Formula & Space group & Theory & Melting temperature [K] & Heat of fusion by a potential corrected by DFT [kJ/mol] & Solid-to-liquid volume change predicted by a DFT-corrected ML potential [%] \\
\hline
DyTaO4 & C2/c & PET-OMat corrected by r2SCAN, by thermodynamic integration & 2198 & 116.4 & 11.1 \\
Zr$_2$Ti$_3$Si$_4$ & P4$_1$2$_1$2, #92 & PET-MAD corrected by r2SCAN, by thermodynamic integration & 2438 & 444.6 & 7.6 \\